formula  symmetry  functional  result
LiAg24Ca7F48  P1  DFT (r2SCAN)  volume of the unit cell 1155 Å³; number of atoms in the cell 80
Ga3AlNSb2As  Pm  HISS  volume of the unit cell 171.1 Å³; number of atoms in the cell 8
LiInO2  R-3m  CAM-B3LYP  volume of the unit cell (hexagonal axes) 130.2 Å³; number of formula units Z 3
Cd2PAt  I-42d  SCAN  volume of the unit cell 524.9 Å³; number of atoms in the cell 16
Na4BaTi2Si10B2O30  P-1  DFT (r2SCAN)  volume of the unit cell 592.4 Å³; number of formula units Z 1
Ga3Al4P3As4  R3m  PET-OMAD-S (machine-learned potential)  volume of the unit cell (hexagonal axes) 911.7 Å³; number of atoms in the cell 42
InAlN2  Pmn21  CHGNet 0.3.0 (machine-learned potential)  volume of the unit cell 104.5 Å³; number of formula units Z 2
I  I4/mmm  vdW-DF3-opt1  volume of the unit cell 75.24 Å³; number of atoms in the cell 2
InCuTa2O6  R32  MACE-MPA-0 (machine-learned potential)  volume of the unit cell (hexagonal axes, 30 atoms) 379.2 Å³
Si5C  Cm  DFT (r2SCAN)  volume of the unit cell 201.3 Å³; number of formula units Z 2
Ti3Ir2In3  P-62m  SevenNet-l3i5 (machine-learned potential)  volume of the unit cell 143.8 Å³; number of atoms in the cell 8
MoNi  Pmma  hybrid DFT (HSE06)  volume of the unit cell (Z = 2) 50.89 Å³
NbTe  P63/mmc  DFT (r2SCAN)  volume of the unit cell (4 atoms) 94.22 Å³
2H-VS2  -  rev-vdW-DF2  volume of the unit cell (6 atoms) 102.3 Å³; volume per atom 17.04 Å³
Y2AuAl8  P4/mmm  DFT (r2SCAN)  volume of the unit cell 208.1 Å³; number of formula units Z 1
wurtzite ZnO  P63mc  PBE+D3  volume of the unit cell 48.81 Å³; number of formula units Z 2; volume per atom 12.20 Å³